| compound | symmetry | case | method | remark | result |
|---|---|---|---|---|---|
| NiIr₃ | R3̄m | - | r²SCAN | - | Fermi-level DOS including spin-orbit effects 1.02 per eV per atom; cohesive energy per atom with spin-orbit coupling (SOC) 5.92 eV per atom |
| TbMn₆Sn₆ | P6/mmm | - | r²SCAN | - | reflectance at a wavelength of 450 nm 48 %; reflectance at a wavelength of 550 nm 55 %; reflectance at a wavelength of 633 nm 57 %; reflectance at a wavelength of 650 nm 58 % |
| KTaO₃/KNbO₃ heterostructure, coherently strained to (001)-oriented KNbO₃ | - | - | a dielectric-dependent hybrid+SOC | this method failed a lab check: barrier for electrons | CBO (KNbO₃ − KTaO₃) -0.661 eV |
| KAuO₂ | Cmcm | +0.75% biaxial strain parallel to (001) | r²SCAN | - | ε_s 6.0 |
| RbAl(SO₄)₂ | C2/m | - | r2SCAN shifted to the HSE06 gap | - | static refractive index n(0) 1.55; high-frequency dielectric constant ε_∞ 2.40; index of refraction n for 589 nm light 1.56; double refraction at long wavelengths 0.018; birefringence at 589 nm 0.019; reciprocal dispersive power 92 |
| Pb₃TiO₆ | Cmc2₁ | - | r2SCAN+SOC | The undoped crystal's own electrons and holes change the coefficient by 10 μV/K or more up to 10¹⁸ per cm³ at 900 K, and the second set's often at heavier doping and lower temperature too. Those values hang on the gap, and on giving electrons and holes the same relaxation time. r2SCAN usually makes a gap too narrow. HSE06 gives these bands a gap of 1.93 eV | intrinsic Seebeck coefficient at 900 K with DOS scattering -631 μV K⁻¹ |
| Ag₃SbBr₂F₆ | C2/m | - | r²SCAN | - | average Bader charge of Ag 0.62 e; average Bader charge of Sb 3.38 e; average Bader charge of Br -0.43 e; average Bader charge of F -0.73 e |
| HfTaNb₄ | C2/m | - | r²SCAN | - | unscreened intraband plasma energy 6.25 eV; smallest eigenvalue of the unscreened plasma frequency tensor 5.10 eV; lowest plasmon energy 13.11 eV; plasmonic FOM (−Re ε/Im ε) at 633 nm 0.44; α_s (opaque sample) 32 %; daylight transmittance of a 10 nm film 30 % |
| monoclinic BaIrO₃ | C2/m | - | r²SCAN | - | second-largest principal plasma energy ħω_p as a fraction of the largest 0.70; solar-weighted absorptance of a planar surface 74 %; visible light transmittance of a film 10 nm thick 86 %; plasmonic FOM (−Re ε/Im ε) at 633 nm 0.00; R at 633 nm 22 %; difference in %R between polarizations (λ = 633 nm) 15 points |
| KNbO₃(031) surface | Amm2 | - | r2SCAN+rVV10 | - | surface energy γ 1.18 J/m2 |
| ordered CoAs₀.₂₅P₀.₇₅ | Pm | - | HSE06 | - | calculated E_g 0.00 eV |
| AuCu3-type LuPd₃ | - | - | r2SCANh | - | formation enthalpy -0.99 eV per atom |